DFT results

crystal & symmetry & theory & result \\
\hline
CdS$_{2}$O$_{6}$F$_{2}$ (cadmium fluorosulfate) & R$\bar{3}$ & r2SCAN+rVV10 & unit cell volume (hexagonal axes) 469.9 Å³; number of formula units Z 3; volume per atom 14.24 Å³ \\
Pt$_{4}$Co$_{2}$Fe$_{3}$ & C2/m & r²SCAN & unit cell volume (Z = 2) 243.0 Å³; volume per atom 13.50 Å³ \\